When Y6C3Se2S (C2/m) is calculated with vdW-DF3-opt1, the conventional cell volume (Z = 2) is 462.2 Å³. We ran PBE+D3(BJ) on CaSn (Cmcm) and found that its unit cell volume is 237.5 Å³ and its number of atoms in the cell is 8. We ran r²SCAN+U on Zn2VO4 (P4122) and found that its unit cell volume is 295.4 Å³ and its number of formula units Z is 4. When LaSe2 (P21/c) is calculated with r²SCAN+rVV10, the unit cell volume is 311.6 Å³, the number of formula units Z is 4 and the volume per atom is 25.97 Å³. When YCr4Ti3O12 (R-3) is calculated with r²SCAN+U, the unit-cell volume (hexagonal axes, 60 atoms) is 623.4 Å³. We ran MACE-MPA-0 (machine-learned potential) on NbAu3 (Fm-3m) and found that its unit cell volume (Z = 4) is 287.4 Å³ and its volume per atom is 17.97 Å³. We ran GGA-PBE on CsK4CuO3 (P4/mmm) and found that its volume of the unit cell is 212.0 Å³, its number of atoms in the cell is 9 and its volume per atom is 23.55 Å³. When HfSiSe (P4/nmm) is calculated with r²SCAN, the volume of the conventional unit cell (Z = 2) is 115.7 Å³ and the volume per atom is 19.28 Å³. We ran GGA-PBE on Lu4CoGa12 (Im-3m) and found that its conventional cell volume is 611.7 Å³ and its number of formula units Z is 2. When Be3ZnSTeSe2 (Cm) is calculated with r²SCAN+D4, the cell volume (Z = 2) is 302.3 Å³. When WTe3O12 (R-3c) is calculated with r²SCAN+rVV10, the unit cell volume (hexagonal axes) is 1110 Å³ and the number of formula units Z is 6. We ran r²SCAN+rVV10 on GdYBr3 (C2/m) and found that its unit cell volume is 598.2 Å³ and its number of formula units Z is 4. We ran TM on Ca4S3Se (P4/mmm) and found that its unit cell volume is 188.8 Å³ and its number of formula units Z is 1. We ran GGA-PBEsol on Co4Al2Si3Ge (Cm) and found that its volume of the conventional unit cell is 246.2 Å³ and its number of formula units Z is 2. When Hf2ZrTiO8 (P-42m) is calculated with GGA-PBE, the unit cell volume is 131.3 Å³ and the number of formula units Z is 1. When Hf3Cu (P4/mmm) is calculated with AM05, the cell volume V (4 atoms) is 75.19 Å³.